CoGe7 (Pmn21)
functional: r2SCAN
unit cell volume (Z = 14): 2333 Å³
volume per atom: 20.83 Å³

sodium plutonium fluoride NaPu₂F₇ (R-3m)
functional: r2SCAN
conventional cell volume (hexagonal axes, 30 atoms): 473.4 Å³
volume per atom: 15.78 Å³

magnesium niobium oxide MgNb₂O₄ (Pbcn)
functional: r2SCAN
cell volume (28 atoms): 312.2 Å³

intermetallic Gd₃Sn₇ (Cmmm)
functional: MACE-MPA-0 (machine-learned potential)
cell volume: 532.6 Å³
number of atoms in the cell: 20
volume per atom: 26.63 Å³

antimony telluride (R-3m)
functional: PBE+D3
volume of the conventional unit cell (hexagonal axes): 489.8 Å³
number of formula units Z: 3

barium beryllium nitride BaBe₂N₂ (I4/mcm)
functional: r2SCAN
volume of the unit cell: 268.7 Å³
number of atoms in the cell: 20

intermetallic BaSrAu₄ (P6/mmm)
functional: PET-OMat-S (machine-learned potential)
unit-cell volume (6 atoms): 167.0 Å³

C₆H₆BrN (P2₁/m)
functional: HSE06+D3(BJ)
unit cell volume: 312.6 Å³
number of formula units Z: 2
volume per atom: 11.16 Å³

In₂B₃P₅ (Imm2)
functional: PET-OMAD-S (machine-learned potential)
volume of the conventional unit cell: 315.6 Å³
number of atoms in the cell: 20

nickel carbide (R-3c)
functional: r²SCAN+rVV10
volume of the unit cell (hexagonal axes): 227.8 Å³
number of formula units Z: 6

intermetallic Pt₂InSn (P6₃/mmc)
functional: r2SCAN
unit cell volume: 153.6 Å³
number of atoms in the cell: 8

lithium lutetium phosphide Li₃LuP₂ (P-3m1)
functional: r2SCAN
volume of the conventional unit cell (Z = 1): 92.58 Å³